{"compound": "Zn₄Pt₂Y₃", "space_group": "C2/m", "method": "r²SCAN", "CIE 1976 lightness": 83, "colour parameter a*": -2, "CIE b*": 17, "chroma C*": 17}
{"compound": "ZnIrGe", "space_group": "P4/nmm", "method": "r²SCAN", "CIE 1976 lightness": 72, "colour parameter a*": -2, "CIE b*": 5, "chroma C*": 6}
{"compound": "Pt₄MgLa₂Si₃", "space_group": "P-4m2", "method": "r²SCAN", "CIE 1976 lightness": 72, "colour parameter a*": 4, "CIE b*": 2, "chroma C*": 5}
{"compound": "AlZr₃Hf₂", "space_group": "Pmc2₁", "method": "r²SCAN", "CIE 1976 lightness": 81, "colour parameter a*": 0.00, "CIE b*": 0.00, "chroma C*": 0.00}
{"compound": "PdSc₂O", "space_group": "C2/m", "method": "r²SCAN", "CIE 1976 lightness": 69, "colour parameter a*": 5, "CIE b*": 9, "chroma C*": 10}
{"compound": "InRh₄Mg₂Sc", "space_group": "P4/mmm", "method": "r²SCAN", "CIE 1976 lightness": 79, "colour parameter a*": -2, "CIE b*": 6, "chroma C*": 7}
{"compound": "YSi", "space_group": "Cmcm", "method": "r²SCAN", "CIE 1976 lightness": 71, "colour parameter a*": 0.00, "CIE b*": -2, "chroma C*": 2}
{"compound": "MgHfRhIn", "space_group": "P4mm", "method": "r²SCAN", "CIE 1976 lightness": 78, "colour parameter a*": 4, "CIE b*": 3, "chroma C*": 5}
{"compound": "AlCuPdHf", "space_group": "P-6m2", "method": "r²SCAN", "CIE 1976 lightness": 73, "colour parameter a*": -1, "CIE b*": 2, "chroma C*": 2}
{"compound": "AlNb₅P₂", "space_group": "I4/mcm", "method": "r²SCAN", "CIE 1976 lightness": 79, "colour parameter a*": 0.00, "CIE b*": 5, "chroma C*": 5}
{"compound": "Au₃MgSr₂Ge₄", "space_group": "P-4m2", "method": "r²SCAN", "CIE 1976 lightness": 71, "colour parameter a*": 2, "CIE b*": 3, "chroma C*": 4}
{"compound": "Pb₂MgLi", "space_group": "P4/mmm", "method": "r²SCAN", "CIE 1976 lightness": 96, "colour parameter a*": -5, "CIE b*": 16, "chroma C*": 17}
{"compound": "A-site-ordered perovskite Ru₄Cu₃PrO₁₂", "method": "r2SCAN+U", "CIE 1976 lightness": 55, "colour parameter a*": -4, "CIE b*": -8, "chroma C*": 9}
{"compound": "MoV₂B₄", "space_group": "Immm", "method": "r²SCAN", "CIE 1976 lightness": 78, "colour parameter a*": 0.00, "CIE b*": 3, "chroma C*": 3}
{"compound": "InCuRhTi", "space_group": "F-43m", "method": "r²SCAN", "CIE 1976 lightness": 76, "colour parameter a*": 2, "CIE b*": 2, "chroma C*": 3}
{"compound": "InCuPd₂", "space_group": "Pmmn", "method": "r²SCAN", "CIE 1976 lightness": 80, "colour parameter a*": 0.00, "CIE b*": 7, "chroma C*": 7}